Simulation summary

Q: What does r2SCAN, of the electrons alone, at long wavelengths give for rhombohedral W2HfMg4O12 (space group R-3)?
A: The optical anisotropy Δn is 0.027 and the index of refraction (n) is 2.114.

Q: What does r2SCANh, of the electrons alone, at long wavelengths give for trigonal Sn2Ga3Lu4CsO15 (space group P3)?
A: The optical anisotropy Δn is 0.170 and the index of refraction (n) is 1.790.

Task: estimate the r2SCAN, of the electrons alone, at long wavelengths result for tetragonal Hf3SiO8 (space group I-42m).
Answer: optical anisotropy Δn 0.061 and index of refraction (n) 2.086

Task: estimate the r2SCAN+U, of the electrons alone, at long wavelengths result for tetragonal MoBaO4.
Answer: optical anisotropy Δn 0.006 and index of refraction (n) 1.838

Q: What does HSE06, of the electrons alone, at long wavelengths give for trigonal PbKIO6 (space group P312)?
A: The optical anisotropy Δn is 0.328 and the index of refraction (n) is 1.739.

Task: estimate the r2SCANh, of the electrons alone, at long wavelengths result for Ga4TiO8 (space group C2/m).
Answer: optical anisotropy Δn 0.141 and index of refraction (n) 1.971

Task: estimate the HSE06, of the electrons alone, at long wavelengths result for TiTe3O8 (space group Ia-3).
Answer: optical anisotropy Δn 0.000 and index of refraction (n) 2.129
Measurements on it find a refractive index of 2.34 (winstanleyite, at 589 nm).

Q: What does HSEsol, of the electrons alone, at long wavelengths give for tetragonal ordered Mg0.5Zn0.5Te (space group P-4m2)?
A: The optical anisotropy Δn is 0.027 and the index of refraction (n) is 2.482.

Q: What does r2SCAN, of the electrons alone, at long wavelengths give for SnBrF (space group Pna21)?
A: The optical anisotropy Δn is 0.113 and the index of refraction (n) is 2.005.

Q: What does r2SCAN0, of the electrons alone, at long wavelengths give for monoclinic Hf2Lu2O7 (space group C2/m)?
A: The optical anisotropy Δn is 0.053 and the index of refraction (n) is 1.789.

Q: What does HSE06, of the electrons alone, at long wavelengths give for rhombohedral Pa3AgN4S2 (space group R3m)?
A: The optical anisotropy Δn is 0.025 and the index of refraction (n) is 2.839.

Q: What does HSEsol, of the electrons alone, at long wavelengths give for monoclinic AlAgTeS (space group Cc)?
A: The optical anisotropy Δn is 0.082 and the index of refraction (n) is 2.522.